Calculated properties

Task: estimate the rev-vdW-DF2 result for Ge2Al2Te5 (P-3m1).
Answer: cell volume V 245.8 Å³, number of atoms in the cell 9 and volume per atom 27.31 Å³

Task: estimate the DFT-LDA result for InBiS (P21/m).
Answer: cell volume V (Z = 2) 164.8 Å³

Task: estimate the DFT (PBE) result for cubic BaMoO3.
Answer: cell volume V 66.95 Å³ and number of formula units Z 1

Task: estimate the r²SCAN+SOC result for Ba2Cd (I4/mmm).
Answer: cell volume V (Z = 2) 284.4 Å³

Q: What does r2SCAN meta-GGA give for Ca3PdAl3Ge2 (P-62m)?
A: The cell volume V (Z = 1) is 183.6 Å³.

Q: What does DFT (PBEsol) give for Zr3RhPd2Al3 (P-62m)?
A: The cell volume V is 154.8 Å³, the number of formula units Z is 1 and the volume per atom is 17.20 Å³.

Q: What does HSE06 hybrid DFT give for VCuPd2 (I-4m2)?
A: The cell volume V (8 atoms) is 113.5 Å³.

Q: What does r²SCAN-L give for Mg3Sr (Fm-3m)?
A: The cell volume V (Z = 4) is 440.9 Å³.

Task: estimate the MS-B86bl result for Zn2Sn (Fm-3m).
Answer: cell volume V 258.9 Å³ and number of atoms in the cell 12

Q: What does MACE-MPA-0 (machine-learned potential) give for Rb8Na4Bi3As (Imm2)?
A: The cell volume V is 1405 Å³ and the number of formula units Z is 2.

Task: estimate the r²SCAN+rVV10 result for BaBiO2Br (P4/mmm).
Answer: cell volume V 220.6 Å³ and number of atoms in the cell 10

Q: What does DFT (PBE) give for chalcopyrite CuInSe2 (I-42d)?
A: The cell volume V (Z = 4) is 406.8 Å³.

Q: What does DFT (PBE) give for MnHgPI (P3m1)?
A: The cell volume V is 106.5 Å³, the number of atoms in the cell is 4 and the volume per atom is 26.62 Å³.

Q: What does r2SCAN meta-GGA give for ramsdellite titanium(IV) oxide?
A: The cell volume V (Z = 4) is 136.6 Å³.

Q: What does r²SCAN+rVV10 give for SrMnSnS4 (Fdd2)?
A: The cell volume V (224 atoms) is 5593 Å³.

Task: estimate the PET-MAD-S 1.6 (machine-learned potential) result for Pd2GeBi (Cm).
Answer: cell volume V (Z = 4) 311.6 Å³

Q: What does DFT (PBEsol) give for cubic caesium potassium antimonide?
A: The cell volume V is 622.1 Å³, the number of atoms in the cell is 16 and the volume per atom is 38.88 Å³.

Task: estimate the CAM-B3LYP result for Al4GaN5 (R-3m).
Answer: cell volume V (hexagonal axes, 30 atoms) 251.6 Å³

Q: What does r²SCAN+rVV10 give for Sr11Bi4Sb6 (I4/mmm)?
A: The cell volume V (84 atoms) is 2919 Å³.

Q: What does r²SCAN+rVV10 give for AlIrS3 (R3c)?
A: The cell volume V (hexagonal axes, 30 atoms) is 499.8 Å³ and the volume per atom is 16.66 Å³.

Q: What does r²SCAN+U give for Mn3O5 (P2/m)?
A: The cell volume V (Z = 1) is 85.60 Å³ and the volume per atom is 10.70 Å³.

Q: What does MACE-MPA-0 (machine-learned potential) give for Li2ZnO4 (I4_1/amd) (remark: doubtful)?
A: The cell volume V (Z = 4) is 303.2 Å³.

Task: estimate the DFT (PBEsol) result for Ti2Cu3 (I4/mmm).
Answer: cell volume V 133.7 Å³ and number of atoms in the cell 10

Q: What does DFT (PBE) give for ZrNi12B6 (R-3m)?
A: The cell volume V (hexagonal axes, Z = 3) is 563.7 Å³.

Task: estimate the r²SCAN+rVV10 result for Cs3Nb2OCl10 (I4/mmm).
Answer: cell volume V (Z = 2) 970.9 Å³ and volume per atom 30.34 Å³

Task: estimate the DFT (PBE) result for Ga4P3As (Amm2).
Answer: cell volume V 344.4 Å³, number of formula units Z 2 and volume per atom 21.53 Å³

Task: estimate the WC result for Cu2GaAlO4 (P-3m1).
Answer: cell volume V 83.60 Å³ and number of atoms in the cell 8

Q: What does r2SCAN meta-GGA give for Cu5AlO4 (C2)?
A: The cell volume V (20 atoms) is 261.8 Å³.

Task: estimate the DFT (PBEsol) result for MgHg2S2Se (P3m1).
Answer: cell volume V 153.9 Å³ and number of atoms in the cell 6

Task: estimate the r²SCAN+U result for MnRuOCl4 (C2/c).
Answer: cell volume V (28 atoms) 581.8 Å³ and volume per atom 20.78 Å³

Task: estimate the r²SCAN+rVV10 result for Ruddlesden–Popper Li2SrTa2O7 (I4/mmm).
Answer: cell volume V 280.8 Å³, number of atoms in the cell 24 and volume per atom 11.70 Å³

Q: What does r²SCAN+rVV10 give for CsSmCdSe3 (Cmcm)?
A: The cell volume V is 763.4 Å³ and the number of atoms in the cell is 24.